{"formula": "BN3Sn4", "sg": "Pm-3m, no. 221", "xc": "PET-OMAD-S (machine-learned potential)", "longitudinal sound velocity v_l (polycrystalline) [km/s]": 5.981, "v_t (polycrystal) [km/s]": 3.394, "Debye temperature from elastic constants [K]": 469.6}
{"formula": "YMgAl4", "sg": "F-43m", "case": "on the lattice of CaMgAl4", "xc": "MACE-MPA-0 (machine-learned potential)", "longitudinal sound velocity v_l (polycrystalline) [km/s]": 5.615, "v_t (polycrystal) [km/s]": 2.975, "Debye temperature from elastic constants [K]": 364.2}